## monoclinic Eu1 P1 Se3 [P21/c, #14], at 300 K
r2SCAN+rVV10 results
lattice contribution to the thermal conductivity parallel to a: 1.1 W/mK
phonon thermal conductivity along b: 1.1 W/mK
κ_L along c: 1.3 W/mK

## tetragonal Mg2 S1 Se1 [P-4m2, #115], at 300 K
DFT (r2SCAN) results
lattice contribution to the thermal conductivity parallel to a: 22 W/mK
phonon thermal conductivity along b: 22 W/mK
κ_L along c: 17 W/mK